Simulation summary

formula	space group	case	functional	remark	result
Bi2 Nd1 S6 Tl3	C2/m	-	HSE06	4f levels left out	computed band-gap energy 1.56 eV
Sn0.42Zn0.4Ga0.18O1.51 glass	-	-	r2SCAN	a learned potential made the glass	static k value 14.676
S27Sb50Te23 glass	-	-	r2SCAN with HSE06's shift	a learned potential made the glass	refractive index n at λ = 1550 nm 4.500
S4 Se2 W3	P-3m1	temperature: 300	Boltzmann equation in r2SCAN+D4	-	average lattice thermal conductivity at 300 K from the Boltzmann transport equation with r2SCAN 91.19 W/(m·K); mode-averaged phonon linewidth normalized by frequency at 300 K in r2SCAN with van der Waals corrections 0.2 %; fraction of the phonon thermal conductivity carried by interband tunneling at 300 K (r2SCAN BTE) 0.00 %
SrLa4ON4	I4	wavelength: 193, thickness: 1000, diameter: 30, bias: 2, gap: HSE06, bands: semilocal	a photodiode's simulation (drift-diffusion, with HSE06's gap and AMSET on r2SCAN's bands)	-	bandwidth (BW) as a photodiode 2.97 GHz; photodiode quantum efficiency (QE) at 193 nm 100 %; bandwidth-efficiency product 2.97 GHz; saturation photocurrent density 3401.9 A/cm²
LaIr2Ga2	I4/mmm	(001) surface, ending in Ga over 2 Ir and, on the other side, ending in La over Ga	r2SCAN	-	averaged surface energy E_surf 1.34 J m-2; average isotropic surface stress (positive = tensile) 0.5 N/m
Ba1 Fe1 O6 Po1	C2	-	r2SCAN+U	-	hole effective density of states (Nv) at 300 K 2.1e+20 cm⁻³; valence-band separation Ev1 − Ev2 within the VBM spin channel 0.83 eV; magnitude of the VBM offset between spin channels 0.79 eV
Sc2N	I41/amd	-	PBEsol	-	polycrystalline transverse sound velocity 4.630 km s⁻¹; ΘD (elastic) 611.8 K
SrNi4C	P6/mmm	-	r2SCAN	-	Sr 4d projected DOS at the Fermi level (states/eV per Sr atom) 0.12; Ni 3d projected DOS at the Fermi level (states/eV per Ni atom) 0.68; C 2p projected DOS at the Fermi level (states/eV per C atom) 0.31
Fe4 Nb1 Sn1	F-43m	-	r2SCAN	-	optical reflectivity R at 450 nm 53 %; optical reflectivity R at 550 nm 57 %; optical reflectivity R at 633 nm 58 %; optical reflectivity R at 650 nm 57 %
Rb6Te2SeS	P3	-	r2SCAN+SOC	doubtful	electron effective mass m* 0.49 m₀
ordered AgAlTe1.5S0.5	C2	Sr substituting for Ag (Sr_Ag)	r2SCAN+rVV10 with HSE06 band edges	-	(+/−) transition level above the valence band 1.93 eV; (+/−) transition level below the conduction band 0.23 eV